Calculated properties

Within DFT (PBEsol), substitutional Li on the Ca site in Ca$_2$RuZn$_3$ (R$\bar{3}$m) (substituted fraction x = 1/8) is found to have a unit-cell parameter a of 5.398 Å, a lattice constant c of 12.71 Å, an average distance from the impurity site to the 16 nearest atoms of 3.117 Å and a change in average atomic volume of -1.801 %.